| formula | space group | method | unit cell volume [Å³] | number of atoms in the cell |
|---|---|---|---|---|
| niobium monotelluride | P-6m2 | vdW-DF-cx | 42.62 | 2 |